Calculated properties

Calculations on tetragonal MnCo2Ni [I-4m2] with DFT (LDA) yield a unit cell volume of 79.39 Å³, a number of formula units Z of 2 and a volume per atom of 9.924 Å³.